AmEuO4 (R-3m) by r2SCAN meta-GGA -> net moment 1.67 μB/atom